Computed values

Calculations on the indium tantalum sulfide InTa2S4 (space group Imm2) with r2SCAN+rVV10 yield a net magnetization of 0.00 Bohr magnetons per atom.
Calculations on the lanthanum palladium germanide LaPd3Ge2 (space group P6_3/mmc) with r2SCAN meta-GGA yield an unscreened Drude plasma frequency ħω_p of 5.14 eV, a minimum Drude plasma frequency over polarization directions of 3.42 eV, a lowest plasmon energy of 6.34 eV, a localised surface plasmon Q factor (−ε_1/ε_2) for 633 nm light of 0.24, an α_s (opaque sample) of 39 % and a visible light transmittance of a 10 nm film of 36 %.
Calculations on a F-on-O substitution in amorphous Zr2Al2O7 (mean over sites, Fermi level at the valence band's top, against F2 molecules and O2 molecules) with r2SCAN meta-GGA (remark: the same calculation in HSE06 failed its lab check; a learned potential made the glass) yield a formation energy for q = +1 of -2.56 eV, a formation energy for q = 0 of 1.00 eV and a formation energy for q = -1 of 4.93 eV.
With DFT-LDA, we obtain for Y2IrRh (space group P4/mmm) an electronic DOS in a window of about ±0.4 eV centered on the Fermi energy of 0.441 states/eV per atom.
With r2SCAN+U, we obtain for AgPu4O12 (space group P-1) an opposite-spin valence band edge below the VBM of 0.82 eV and an opposite-spin CBM relative to the overall CBM of 0.14 eV.
Calculations on Ni3Cu3Ga2 intermetallic (space group Pmmm) with DFT-LDA yield an electronic DOS in a window of about ±0.2 eV centered on the Fermi energy of 0.357 states/eV per atom.
With r2SCAN+rVV10, we obtain for BaInP (space group Pnma) a √⟨u_a²⟩ of P at 298 K of 0.094 Å, a root mean square displacement (RMSD) of P along the crystallographic b axis at 298 K of 0.119 Å and a u_rms of P along c at 298 K of 0.096 Å.
With r2SCAN with HSE06 band edges, we obtain for an Al-on-Zr substitution in barium zirconium nitride BaZrN2 (space group P4/nmm) an E(0/−) - E_VBM of 0.70 eV and an E_CBM - E(0/−) of 1.36 eV.